First-principles data

At the PET-OMat, quasi-harmonic to first order, on a structure that the potential relaxed and DFT didn't level, the Sc-Pt-Al compound ScPtAl [#62] shows an average linear thermal expansion coefficient at 300 K (machine-learning potential) of 8.7 ×10⁻⁶ K⁻¹, an average Grüneisen parameter at 300 K from a machine-learning potential of 1.43, an α$_{V}$ K$_{T}$ (300 K, ML potential) of 3.08 MPa/K, a linear thermal expansion coefficient along the a axis at 300 K from a machine-learning potential of 19.4 ×10⁻⁶ K⁻¹, a linear thermal expansion coefficient along the b axis at 300 K from a machine-learned potential of 0.1 ×10⁻⁶ K⁻¹ and a coefficient of linear thermal expansion parallel to c at 300 K (machine learning force field) of 6.7 ×10⁻⁶ K⁻¹.

At the a learned potential, quasi-harmonic to first order, on a structure that the potential relaxed and DFT didn't level, the Sr-Mg-Cu-Hg compound Sr$_{3}$Mg$_{3}$CuHg$_{2}$ [#189] shows an average linear thermal expansion coefficient at 300 K (machine-learning potential) of 26.5 ×10⁻⁶ K⁻¹, an average Grüneisen parameter at 300 K from a machine-learning potential of 1.82, an α$_{V}$ K$_{T}$ (300 K, ML potential) of 2.65 MPa/K, a linear thermal expansion coefficient along the a axis at 300 K from a machine-learning potential of 35.5 ×10⁻⁶ K⁻¹, a linear thermal expansion coefficient along the b axis at 300 K from a machine-learned potential of 35.5 ×10⁻⁶ K⁻¹ and a coefficient of linear thermal expansion parallel to c at 300 K (machine learning force field) of 8.5 ×10⁻⁶ K⁻¹.